1. ilmenite-type NaMnCl$_{3}$: GGA-PBEsol unit cell volume (hexagonal axes) 681.7 Å³, number of formula units Z 6
2. Mo2GeSi3 (Amm2): PET-MAD-S 1.6 (machine-learned potential) unit cell volume 164.4 Å³, number of atoms in the cell 12, volume per atom 13.70 Å³
3. C$_{2}$Si$_{3}$ (R3m): PET-OMat-S (machine-learned potential) cell volume (hexagonal axes, Z = 6) 353.4 Å³
4. NbWS$_{3}$Se (P3m1): DFT-LDA volume of the unit cell 109.0 Å³, number of atoms in the cell 6